DFT results

Formula & Symmetry & Functional & Result \\
\hline
Ca$_{2}$Rh$_{2}$Zn & Immm & r²SCAN & cell volume 200.4 Å³; number of formula units Z 2 \\
GaAlInB2N5 & Cm & PET-OMat-S (machine-learned potential) & unit cell volume 192.5 Å³; number of atoms in the cell 20 \\
CsCl-type MnHg & Pm-3m & RPBE & unit cell volume 37.77 Å³; number of atoms in the cell 2 \\
α-alane (AlH$_{3}$) & - & PBE & unit cell volume (hexagonal axes) 205.2 Å³; number of formula units Z 6 \\
BaMg5Au2 & Immm & r²SCAN & volume of the conventional unit cell (Z = 2) 396.8 Å³ \\
Sr$_{2}$NiAgAs$_{4}$ & Amm2 & r²SCAN & volume of the unit cell (16 atoms) 349.0 Å³ \\
Ti2SnN & R-3m & HISS & unit-cell volume (hexagonal axes, Z = 3) 172.4 Å³; volume per atom 14.37 Å³ \\
Nb$_{3}$VC$_{3}$Si & P3m1 & r²SCAN & cell volume V (16 atoms) 191.8 Å³ \\